First-principles data

r2SCAN predicts that HfZr3N (Pm-3m) has a Fermi-level density of states g(E_F) in the presence of SOC of 0.87 per eV per atom and an atomization energy per atom with SOC of 6.30 eV atom⁻¹.
rev-vdW-DF2 gives RbK2LaCl6 (R3) a calculated band gap E_g of 4.65 eV.